## Tl3AsSe3 in R3m, #160, temperature: 300
Boltzmann equation in the hybrid HSE06 results
mean frequency-normalised phonon linewidth at 300 K from HSE06 Boltzmann transport: 23.24 %

## cubic zinc telluride (110)/B3 aluminum antimonide (110) heterojunction
hybrid DFT (HSE06) results
remark: this method missed its lab check
electron barrier from the substrate into the film: 0.04 eV

## Y5Fe2Au intermetallic in I4/mcm, #140
DFT (r2SCAN) results
magnitude of the spin contribution to the yttrium magnetic moment in the presence of SOC: 0.24 μB
magnitude of the spin contribution to the iron magnetic moment in the presence of SOC: 2.41 μB
total spin magnetization with SOC: 1.96 μB per formula unit

## hexagonal scandium diboride (0001) grown on 6H silicon carbide (0001)B
r2SCAN+rVV10 results
shortest nearest-neighbor distance across the interface: 2.39 Å
interface dipole: -1.10 eV

## monolayer GaTe on Cu3Au(111)
r2SCAN+rVV10 results
W_ad (unrelaxed): 0.739 J/m²
sheet-to-surface distance: 2.596 Å
WF of the contact: 4.869 eV
change in E_vac after adding the 2D layer: -0.778 eV

## Sc3SiTe2 in P-3m1
DFT (r2SCAN) results
cell volume per atom: 24.0 A^3/atom

## calcium nickel zinc phosphide (Ca2Ni4ZnP3) in P-4m2, #115
rev-vdW-DF2 results
average DOS within approximately ±0.4 eV of the Fermi level: 0.534 states/eV per atom

## barium silver scandium selenide (BaAgScSe3) in P2_1/m, #11, point defect V_Sc
r2SCAN+rVV10 with HSE06 band edges results
number of unpaired electrons per defect of charge -2: 1
number of unpaired electrons per defect of charge -3: 0.00

## P63/mmc Zr(0001) on R-3m PdCoO2(0001)
r2SCAN+rVV10 results
interfacial work of separation: 5.99 J/m²
shortest nearest-neighbor distance across the interface: 2.47 Å
contact potential difference Φ(film) − Φ(substrate): -0.140 eV

## monoclinic ZrO2 in P21/c, Al on Zr's site next to Sc on Zr's site
hybrid DFT (HSE06) results
remark: the host may rearrange around Al_Zr–Sc_Zr(0); the host may rearrange around Al_Zr(+1); the host may rearrange around Sc_Zr(+1)
pairing energy (isolated defects minus complex) for Fermi level at the host's own trapped hole's level: 0.59 eV

## Ba2PaBr8 in C2/m
r2SCAN+rVV10 results
computed minimum vertical gap between the valence and conduction bands: 1.11 eV
computed E_g^SOC: 0.99 eV

## inverse perovskite SnCa3O
r2SCAN+rVV10 results
shear modulus μ: 53.3 GPa
elastic modulus: 124 GPa